DFT results

DFT (r2SCAN) predicts that Hf4FeCoP2 (No. 6) has a PDOS(EF) of hafnium 5d orbitals per eV per atom of Hf of 0.49, a PDOS(EF) of iron 3d orbitals per eV per atom of Fe of 0.54, a PDOS(EF) of cobalt 3d orbitals per eV per atom of Co of 0.58 and a PDOS(EF) of phosphorus 3p orbitals per eV per atom of P of 0.11.